Calculated properties

* RbNaTiO3 (space group C2/c): r²SCAN valence-band separation Ev1 − Ev2 0.06 eV
* VSiC2 (space group P3m1), +0.5% uniaxial strain along [11-20]: r²SCAN lattice constant a 3.113 angstrom, lattice constant c 15.57 angstrom, ρ 3.914 g/cm^3, average nearest-neighbor distance ⟨dNN⟩ 1.901 angstrom, minimum distance from V to its nearest neighbors 1.906 angstrom, longest V bond length in the first coordination shell 2.037 angstrom
* Ba4CeTh3As8 (space group R-3m): r2SCAN+rVV10 mean Ba Bader volume 28.4 Å^3, mean Ce Bader volume 21.3 Å^3, mean Th Bader volume 23.8 Å^3, mean As Bader volume 37.0 Å^3
* CoNi (space group I4_1/amd): r2SCAN + SOC Co orbital moment for magnetization along the c axis 0.071 μB, Ni orbital moment for magnetization along the c axis 0.036 μB, local orbital moment on Co for spin quantisation along the a axis 0.069 μB, local orbital moment on Ni for spin quantisation along the a axis 0.043 μB
* monoclinic Cu2SiS3 (space group Cc), V substituting for Si, 25% V: mTASK net spin magnetization integrated over the cell 1 μB, maximum site-projected spin moment 1.889 μB
* Y3ZnC3 (space group P4/mmm): r2SCAN+D4 magnetic moment per atom 0.0 Bohr magnetons per atom
* LiTaO2 (space group P63/mmc): GGA-PBEsol lowest optical phonon frequency at Γ (imaginary shown as negative) 53.83 cm-1, direction-averaged lattice contribution to the thermal conductivity at 300 K 27.28 W/mK, κL perpendicular to c at 300 K 37.37 W/mK, phonon thermal conductivity along the c-axis at 300 K 7.095 W/mK, orientation-averaged phonon thermal conductivity at 300 K for isotopically pure material 27.42 W/mK, ⟨ε∞⟩ 7.715
* non-crystalline AlPKCaOx (Al:P:K:Ca = 65:22:8:5): r2SCAN+rVV10 (remark: a learned potential made the glass) mass density 2.817 g/cm^3, elastic modulus 90.639 GPa, mean cation coordination number 4.789, average bond length d_avg 1.953 angstrom, formation energy -2.998 eV/atom
* WMn5Al2 (space group P4/mmm): r²SCAN formation energy -0.1 eV/atom
* Pd6AuAs (space group C2/m): r²SCAN density of states at the Fermi level 0.53 per eV per atom
* Cd3Te2S (space group Cc), partner: Ag(001): r2SCAN+rVV10 interfacial adhesion work W_adh with Ag(001) at the r²SCAN+rVV10 level 0.89 J/m^2, wetting ratio Wad/2γ with Ag(001) (r²SCAN+rVV10) 0.35
* Tm5Si3C (space group P6_3/mcm): r²SCAN wavelength of the dip in reflectivity 660 nm, reflectance R(λ_dip) 41 %
* Ti6CuSn2 (space group P-62m): GGA-PBEsol formation energy -0.3 eV/atom
* CsMnScS3 (space group Cmcm): r2SCAN+rVV10 Cs-site Vzz 9.16 ×10²¹ V/m², quadrupole asymmetry parameter for cesium 0.33, magnitude of CQ(Cs) 0.760 MHz, highest zero-field quadrupole resonance frequency of the Cs nuclei 0.161 MHz, Mn-site Vzz -3.41 ×10²¹ V/m², quadrupole asymmetry parameter for manganese 0.35
* CoPd2 (space group I4/mmm): r2SCAN + SOC Co orbital moment for magnetization along the c axis 0.104 μB, Pd orbital moment for magnetization along the c axis 0.029 μB, local orbital moment on Co for spin quantisation along the a axis 0.076 μB
* ordered Al0.75In0.25As (space group P-43m): GGA-PBEsol volume 24 A^3/atom
* LaSb5O12 (space group R-3m), p-type conduction: r2SCAN + SOC Seebeck coefficient α for a doping density of 1e+18/cm³ at 900 K 813 μV K⁻¹, Seebeck coefficient α for a doping density of 1e+19/cm³ at 900 K 614 μV K⁻¹, Seebeck coefficient α for a doping density of 1e+20/cm³ at 900 K 416 μV K⁻¹, Seebeck coefficient α for a doping density of 1e+21/cm³ at 900 K 218 μV K⁻¹
* Ti3Ir2Ge3 (space group P-62m): r²SCAN mean Ti Bader volume 9.9 Å^3, mean Ir Bader volume 20.4 Å^3, mean Ge Bader volume 18.8 Å^3
* CaMg2MnSe4 (space group Fmmm), neutral Mn vacancy, 32-atom cell: PBEsol+DMFT maximum long-time d-shell magnetic moment in the paramagnetic phase 4.745 μB, largest instantaneous d-shell magnetic moment 4.774 μB
* Rb2CsKAg4Te4 (space group C2/m): DSH computed energy gap 1.8 eV
* PtSnSb (space group P2/m): r²SCAN CIELAB lightness L* 77, a* value -2, CIE b* -3, CIELAB chroma 4
* Li4ZrTiO6 (space group C2): r²SCAN zirconium 4d occupation number per atom 1.8, occupied Zr 4d band centre relative to the VBM -2.88 eV, titanium 3d occupation number per atom 2.0, occupied Ti 3d band centre relative to the VBM -2.79 eV, oxygen 2p occupation number per atom 5.1, occupied O 2p band centre relative to the VBM -1.79 eV
* 6H-cadmium iodide (space group P3m1): rVV10 (remark: without LO-TO splitting) highest phonon wavenumber at q = 0 (without LO–TO splitting) 141 cm-1
* ZrOF2 (zirconyl fluoride) (space group Pca2_1), p-type conduction: HSE06 + SOC Seebeck coefficient α for a doping density of 1e+18/cm³ at 300 K 654 μV K⁻¹, Seebeck coefficient α for a doping density of 1e+19/cm³ at 300 K 455 μV K⁻¹, Seebeck coefficient α for a doping density of 1e+20/cm³ at 300 K 258 μV K⁻¹, Seebeck coefficient α for a doping density of 1e+21/cm³ at 300 K 94 μV K⁻¹
* Hf2CoIr (space group P4/mmm): r²SCAN ε″ (interband, 3 eV) 16, ε″ (interband, 5 eV) 14
* BeTe (100) (F-43m)/ZnGeAs2 (100) (I-42d), lattice match 2: r2SCAN+rVV10 (remark: not checked against measurements) valence band offset of BeTe with respect to ZnGeAs2 0.01 eV, conduction band offset of BeTe with respect to ZnGeAs2 1.45 eV
* BN (space group F-43m), B vacancy: HSE06 (remark: v_B(-3) may not be converged; shallow levels aren't counted) lower limit of the stable charge-state range -3 e
* PbGe3 (space group P-4m2): GGA-PBEsol (remark: metallic, and in good metals electrons carry most of the heat; the lattice part leaves out scattering by electrons, so may be too high) lowest optical phonon frequency at Γ (imaginary shown as negative) 40.54 cm-1, direction-averaged lattice contribution to the thermal conductivity at 300 K 10.97 W/mK, κL perpendicular to c at 300 K 11.61 W/mK, phonon thermal conductivity along the c-axis at 300 K 9.684 W/mK, orientation-averaged phonon thermal conductivity at 300 K for isotopically pure material 11.26 W/mK
* SrY12Ni6 (space group Im-3): r²SCAN CIELAB lightness L* 80, a* value 2, CIE b* 1, CIELAB chroma 2
* ZrAgZn (space group C2/m): r²SCAN free-carrier plasma energy without interband screening 3.71 eV, lowest unscreened intraband plasma energy over electric-field directions 3.28 eV, energy of the lowest plasmon mode 13.07 eV, localized surface plasmon resonance quality factor −ε1/ε2 at 633 nm 0.18, total solar absorptance of an opaque surface 41 %, T_lum (film thickness 10 nm) 25 %
* Y2Zr3Zn2 (space group R3m): HSE06 formation energy -0.2 eV/atom
* FrPb2Cl5 (space group I4/mcm): r2SCAN shifted to the HSE06 gap + SOC absorption threshold for vertical transitions at α = 1 μm⁻¹ 4.21 eV, computed E_onset − Eg 0.15 eV, absorption threshold for vertical transitions at α = 10 μm⁻¹ 4.24 eV, α_dir(589 nm) 0.00 per μm, maximum theoretical PV efficiency for a 0.5-micrometer-thick absorber (direct absorption only) 0.0 %